Calculated properties

formula & space group & system & theory & remark & result \\
\hline
HfZrO4 & Pc & Si on Hf's site next to Ta on Hf's site, an ordered alloy & PBE0 & some electrons of Si_Hf–Ta_Hf(-2) may be the host's own & metastable triple acceptor level (3−/2−) above Ev 5.74 eV \\
monoclinic hafnia & P2_1/c & C(O)–Lu(Hf) & HSE06 & the host may rearrange around C_O–Lu_Hf(+5); C_O–Lu_Hf(+5) may not be converged & metastable transition level (4+/5+) above Ev 2.84 eV; metastable transition level (4+/5+) below Ec 2.85 eV \\